At the r2SCAN meta-GGA level, monoclinic ScRh₃O₆ (Pc) shows a unit cell volume of 828.8 Å³, a number of atoms in the cell of 80 and a volume per atom of 10.36 Å³. According to SevenNet-l3i5 (machine-learned potential), monoclinic TaSbO₅ (C2/m) has a volume of the unit cell of 395.6 Å³ and a number of atoms in the cell of 28. According to DFT-LDA, rhombohedral Al₄C₃ has a volume of the unit cell (hexagonal axes) of 235.3 Å³, a number of atoms in the cell of 21 and a volume per atom of 11.20 Å³. At the PET-OMat-S (machine-learned potential) level, rhombohedral CoCr₂TiSe₆ (R3) shows a cell volume (hexagonal axes) of 583.1 Å³ and a number of atoms in the cell of 30. According to HSE06 hybrid DFT, orthorhombic NbAuAl (Cmcm) has a unit-cell volume of 199.4 Å³ and a number of atoms in the cell of 12. At the DFT (PBEsol) level, tetragonal Ni₇Ir (P4/mmm) shows a cell volume V (8 atoms) of 88.13 Å³. According to MACE-MPA-0 (machine-learned potential), Np2Pt2Sn (P4/mbm) has a volume of the unit cell of 224.4 Å³, a number of formula units Z of 2 and a volume per atom of 22.44 Å³. At the PET-MAD-S 1.6 (machine-learned potential) level, cubic Ca₃CdF₈ (Pm3̄m) shows a unit cell volume (12 atoms) of 160.5 Å³. At the r²SCAN+rVV10 level, monoclinic HgCdP₄ (Pc) shows a unit cell volume of 274.8 Å³ and a number of atoms in the cell of 12. At the r2SCAN meta-GGA level, tetragonal BaMnCoP₂ (P4/nmm) shows a volume of the conventional unit cell of 194.7 Å³ and a number of formula units Z of 2. According to LAK, hexagonal Cd₅Zn (P6̄m2) (remark: doubtful: it relaxed to a cell whose proportions differ from the given one's by over 8%) has a unit cell volume (6 atoms) of 142.0 Å³ and a volume per atom of 23.66 Å³. At the GAM level, hexagonal KGaSi (P6̄m2) shows a unit cell volume of 84.66 Å³, a number of atoms in the cell of 3 and a volume per atom of 28.22 Å³. According to PET-OMat-S (machine-learned potential), tetragonal Ir₈Cu (I4/mmm) has a conventional cell volume (18 atoms) of 257.8 Å³ and a volume per atom of 14.32 Å³. At the DFT (PBEsol) level, tetragonal Mn₂AlZn (P4/mmm) shows a volume of the conventional unit cell of 50.93 Å³ and a number of formula units Z of 1. According to PET-OMat-S (machine-learned potential), Mo2SnC (R3m) has a unit-cell volume (hexagonal axes) of 178.9 Å³, a number of atoms in the cell of 12 and a volume per atom of 14.91 Å³. According to HISS, ScMnCl5 (C2/c) has a unit-cell volume of 808.9 Å³, a number of formula units Z of 4 and a volume per atom of 28.89 Å³. According to HSE06 hybrid DFT, tetragonal Ag₃Sc₂Au₂Zn (P4̄m2) has a volume of the unit cell of 143.8 Å³, a number of formula units Z of 1 and a volume per atom of 17.98 Å³. At the r2SCAN meta-GGA level, cubic Mo₃Zn₂N (P4₁32) shows a volume of the conventional unit cell of 310.6 Å³ and a number of formula units Z of 4. At the PET-OMat-S (machine-learned potential) level, monoclinic Sn₂ZrSiGe₄ (Pm) shows a conventional cell volume (Z = 1) of 224.7 Å³. At the SCAN+rVV10 level, monoclinic Bi₂SbAs₅Te₆ (Pm) (remark: doubtful: it relaxed to a cell whose proportions differ from the given one's by over 8%) shows a volume of the unit cell of 392.3 Å³, a number of atoms in the cell of 14 and a volume per atom of 28.02 Å³. At the LAK level, tetragonal CsRbSnI₆ (P4₂/mmc) shows a unit-cell volume (Z = 2) of 820.9 Å³. At the r²SCAN+rVV10 level, tetragonal Mg₂CdZn₂Te₅ (I4̄m2) shows a unit cell volume (20 atoms) of 629.4 Å³. According to r2SCAN meta-GGA, tetragonal GeVSe (P4/nmm) has a volume of the unit cell (6 atoms) of 100.7 Å³. According to MACE-MPA-0 (machine-learned potential), orthorhombic AgAuSn₈ (C222) has a cell volume V (Z = 2) of 526.4 Å³. According to r²SCAN+rVV10, NF3 (Pa-3) has a volume of the unit cell of 437.8 Å³ and a number of atoms in the cell of 32. At the DFT-LDA level, orthorhombic Ag₃Cu₂NiSn₂ (Pmm2) shows a unit-cell volume of 123.7 Å³ and a number of formula units Z of 1. At the PET-OMat-S (machine-learned potential) level, rhombohedral CuIn₄Sb₄S (R3m) shows a conventional cell volume (hexagonal axes, 30 atoms) of 976.4 Å³. At the r²SCAN+rVV10 level, BaCu2GeSe4 (P3121) shows a unit cell volume of 589.9 Å³ and a number of formula units Z of 3. At the PET-MAD-S 1.6 (machine-learned potential) level, orthorhombic FrPbBi (Imm2) (remark: doubtful: it relaxed to a cell whose proportions differ from the given one's by over 8%) shows a volume of the unit cell (Z = 4) of 532.2 Å³. According to HISS+SOC, orthorhombic AlInGa₂O₄F₄ (Amm2) has a unit-cell volume of 287.0 Å³ and a number of atoms in the cell of 24. At the r2SCAN meta-GGA level, monoclinic Ca₂RhF₈ (C2/m) shows a unit cell volume (22 atoms) of 295.2 Å³. At the vdW-DF3-opt1 level, tetragonal ScPt₂Ag (I4/mmm) shows a volume of the conventional unit cell of 130.1 Å³, a number of formula units Z of 2 and a volume per atom of 16.26 Å³.